r²SCAN+rVV10 run on Cs2SrZn2S4 (No. 12) finished: conventional cell volume (18 atoms) = 493.9 Å³, volume per atom = 27.44 Å³
PBEsol run on potassium iodide (KI) (No. 63) finished: conventional cell volume = 322.9 Å³, number of formula units Z = 4
r2SCAN run on Nb5N7 (No. 71) finished: conventional cell volume = 285.1 Å³, number of atoms in the cell = 24
PBEsol run on Co3AgCu4 (P2/m) finished: conventional cell volume (8 atoms) = 93.71 Å³, volume per atom = 11.71 Å³
r2SCAN run on Mg2GeSiN4 (No. 31) finished: conventional cell volume = 177.8 Å³, number of formula units Z = 2, volume per atom = 11.11 Å³
rev-vdW-DF2 run on Mo4S3Te5 (No. 6) finished: conventional cell volume (12 atoms) = 283.0 Å³
PET-OMat-S (machine-learned potential) run on CdS2O7 (P-1) finished: conventional cell volume (Z = 2) = 328.2 Å³
r2SCAN run on CrGa (No. 4) finished: conventional cell volume (8 atoms) = 117.2 Å³, volume per atom = 14.65 Å³
r2SCAN run on Zr3AuO (No. 63) finished: conventional cell volume = 350.0 Å³, number of atoms in the cell = 20
r²SCAN+rVV10 run on CsY2Te3 (No. 194) finished: conventional cell volume (Z = 2) = 420.8 Å³
SevenNet-l3i5 (machine-learned potential) run on Hf3ZrO8 (No. 115) finished: conventional cell volume = 136.6 Å³, number of atoms in the cell = 12
r2SCAN run on thulium(III) telluride (Tm2Te3) (No. 70) finished: conventional cell volume = 2706 Å³, number of formula units Z = 16, volume per atom = 33.83 Å³
mBEEF run on MgAg2GeS4 (P-42m) finished: conventional cell volume (8 atoms) = 181.1 Å³
PBE+D3(BJ) run on TaReS2Te2 (P3m1) finished: conventional cell volume (Z = 1) = 125.6 Å³
PBE run on Al5P3Sb2 (No. 5) finished: conventional cell volume = 482.7 Å³, number of formula units Z = 2, volume per atom = 24.13 Å³
r²SCAN+D3(BJ) run on InGaTe2 (No. 187) finished: conventional cell volume = 263.4 Å³, number of formula units Z = 2